crystal & symmetry & case & method & remark & result \\
\hline
lanthanum hafnium oxide pyrochlore & - & interstitial H atom (H_i), defect formation energy minimized over growth conditions & r²SCAN with HSE06 band edges & - & formation energy with the Fermi level at midgap 1.10 eV \\
W7Mo5 & C2/m, monoclinic & - & DFT (r2SCAN) & - & cell volume per atom 16 Å³ per atom \\
Rb3H6TeO6Cl3 (11-20) & R-3c, rhombohedral & outermost layer Cl, subsurface 2 Rb & DFT (r2SCAN) & - & vertical relaxation of surface chlorine (negative towards the centre of the slab) -0.04 Å \\
Tm4Ir7Ge6 & Im-3m & - & DFT (r2SCAN) & - & Tm 5d PDOS at EF (states/eV/Tm atom) 0.33; Ir 5d PDOS at EF (states/eV/Ir atom) 0.36; Ge 4s PDOS at EF (states/eV/Ge atom) 0.008; Ge 4p PDOS at EF (states/eV/Ge atom) 0.11 \\
MAX-phase Ti2GaN(0001)/cuprite Cu2O(111) junction & - & - & r²SCAN+rVV10 & this method failed a lab check: work of separation & interface separation energy 5.43 J m⁻² \\
Mg4MnO5 & P2/c, monoclinic & - & r²SCAN+U & - & crystal density 4.00 g/cm³ \\
Sr3P4 & Fdd2, orthorhombic & P vacancy (V_P), site 16b, x/a = 0.09, y/b = 0.17, z/c = 0.99 & hybrid DFT (HSE06) & further charges may be stable & (0/+) level relative to the valence band maximum 1.44 eV; (0/+) level's depth below the conduction band minimum 0.05 eV \\
TiCo2Cu & P4/mmm, tetragonal & neutral Co-on-Ti antisite defect (Co_Ti), cell size N_atoms = 32 & PBEsol+DMFT & - & maximum dynamically screened moment of a d shell in the paramagnetic state 1.494 μB; largest unscreened (instantaneous) d-shell local moment 1.831 μB \\
NbIr2 (001) & I41/amd, tetragonal & 12.0 Å thick layer & PBEsol+DMFT & - & maximum dynamically screened moment of a d shell in the paramagnetic state 0.126 μB; largest unscreened (instantaneous) d-shell local moment 1.721 μB; mass enhancement factor 1.044 \\
MnPd2Pt5 & I4/mmm, tetragonal & - & DFT (PBEsol) & - & electronic mean free path λ at T = 300 K weighted by contribution to the current 10 nm; net majority-spin polarisation of the electric current 29 % \\
cubic Sc2O3 & Ia-3 & Si on Sc's site next to Zr on Sc's site & hybrid DFT (HSE06) & - & (2-/-) level relative to the valence band maximum 5.42 eV; (2-/-) level's depth below the conduction band minimum 0.28 eV \\
tetragonal ZrAl3(001)/rhombohedral MgAl2Se4(0001) junction & - & - & r²SCAN+rVV10 & this method failed a lab check: work of separation & interface separation energy 0.35 J m⁻² \\
BeAs2 & C2/c, monoclinic & T = 600 K & DFT (r2SCAN) & - & 50% quantile of the κL-weighted phonon frequency distribution 59 cm^-1; 90% quantile of the κL-weighted phonon frequency distribution 143 cm^-1 \\
CuZnP2O7 & P-1 & - & DFT (r2SCAN) & - & Cu RMS displacement per axis at 0 K 0.043 Å; Zn RMS displacement per axis at 0 K 0.044 Å; P RMS displacement per axis at 0 K 0.040 Å; O RMS displacement per axis at 0 K 0.057 Å \\
LuAsS2 & Cm, monoclinic & - & DFT (PBEsol) & - & lowest q = 0 optical phonon frequency ν_opt (minus sign if imaginary) 54.75 cm^-1 \\
CdCr2SnO6 & R3, rhombohedral & - & WC & doubtful & hole effective mass mh* harmonically averaged over directions 3.106 mₑ \\